DFT results

When Li2MoBr6 (space group R-3) is calculated with r2SCAN+U+rVV10, the net magnetic moment of the monolayer is 2 μB per formula unit, the layer thickness z$_{max}$ − z$_{min}$ from atomic coordinates is 2.96 Å, the monolayer strain on release from the crystal is 0.0 %, the basal spacing of the crystal is 6.09 Å and the minimum interlayer atom–atom distance is 3.79 Å.